{"formula": "BiIn₂LaTe₄", "sg": "P2/m", "xc": "PET-OMat-S (machine-learned potential)", "cell volume V [Å³]": 292.1, "number of atoms in the cell": 8, "volume per atom [Å³]": 36.52}
{"formula": "CrNiTi2O6", "sg": "R3", "xc": "GGA-PBE", "remark": "not the ground state", "cell volume V (hexagonal axes) [Å³]": 306.9, "number of atoms in the cell": 30, "volume per atom [Å³]": 10.23}
{"formula": "PbAgNi₂", "sg": "Fm3̄m", "xc": "EAM (force field)", "cell volume V [Å³]": 277.3, "number of formula units Z": 4, "volume per atom [Å³]": 17.33}
{"formula": "GaAlSc₂N₄", "sg": "P3m1", "xc": "PET-OMat-S (machine-learned potential)", "cell volume V (24 atoms) [Å³]": 309.8, "volume per atom [Å³]": 12.91}
{"formula": "Cd₂CuBS₄", "sg": "I4̄", "xc": "r²SCAN", "cell volume V [Å³]": 304.0, "number of formula units Z": 2}
{"formula": "Cd2AsSe4F", "sg": "P1", "xc": "r²SCAN+rVV10", "cell volume V (Z = 10) [Å³]": 2018, "volume per atom [Å³]": 25.23}
{"formula": "AuSr₂Sb", "sg": "P4/mmm", "xc": "GGA-PBEsol", "cell volume V (Z = 1) [Å³]": 117.4}
{"formula": "AlScN₂", "sg": "P4/nmm", "xc": "GGA-PBEsol", "cell volume V (8 atoms) [Å³]": 79.19}
{"formula": "TiNbAu", "sg": "P21/m", "xc": "r²SCAN", "cell volume V [Å³]": 103.6, "number of atoms in the cell": 6}
{"formula": "TiZrBa₂O₆", "sg": "P4/mmm", "xc": "MACE-MPA-0 (machine-learned potential)", "cell volume V [Å³]": 142.4, "number of formula units Z": 1, "volume per atom [Å³]": 14.24}
{"formula": "CuNb₃", "sg": "Cmmm", "xc": "rev-vdW-DF2", "cell volume V [Å³]": 132.8, "number of formula units Z": 2, "volume per atom [Å³]": 16.60}
{"formula": "ZnMgNaBO₃Br₂", "sg": "R3", "xc": "HSE", "cell volume V (hexagonal axes) [Å³]": 579.1, "number of formula units Z": 3}
{"formula": "AgTl₂Br₃Cl", "sg": "Amm2", "xc": "r²SCAN+rVV10", "cell volume V [Å³]": 458.4, "number of formula units Z": 2, "volume per atom [Å³]": 32.74}
{"formula": "Cr2TiS4", "sg": "C2/m", "xc": "SevenNet-0 (machine-learned potential)", "cell volume V (Z = 2) [Å³]": 237.9}
{"formula": "WSeTe", "sg": "P6₃mc", "xc": "r²SCAN+D3(BJ)", "cell volume V [Å³]": 137.0, "number of formula units Z": 2, "volume per atom [Å³]": 22.83}
{"formula": "Cs₄OBr₂", "sg": "I4/mmm", "xc": "r²SCAN+rVV10", "cell volume V [Å³]": 581.1, "number of formula units Z": 2}
{"formula": "ScRu2BP", "sg": "Cmcm", "xc": "HISS", "cell volume V [Å³]": 275.8, "number of formula units Z": 4, "volume per atom [Å³]": 13.79}
{"formula": "SiGe₃N₄O₂", "sg": "P1", "xc": "MACE-MPA-0+D3(BJ) (machine-learned potential)", "cell volume V (10 atoms) [Å³]": 133.7}
{"formula": "NiPdRu₂Si₄", "sg": "Pm", "xc": "r²SCAN", "cell volume V (8 atoms) [Å³]": 107.2}
{"formula": "AuBa₂LiAs₂", "sg": "P6̄m2", "xc": "GGA-PBEsol", "cell volume V (Z = 1) [Å³]": 158.1}
{"formula": "InTi₃O", "sg": "Pm3̄m", "xc": "GGA-PBEsol", "cell volume V (5 atoms) [Å³]": 71.55}
{"formula": "C40 vanadium disilicide", "xc": "revTPSS", "cell volume V [Å³]": 111.8, "number of formula units Z": 3, "volume per atom [Å³]": 12.42}
{"formula": "NaSrMoN3", "sg": "Pna21", "xc": "r²SCAN", "cell volume V (Z = 4) [Å³]": 405.1}
{"formula": "CuBa₂LiO₄", "sg": "P4/mmm", "xc": "GGA-PBEsol", "cell volume V [Å³]": 118.8, "number of formula units Z": 1, "volume per atom [Å³]": 14.85}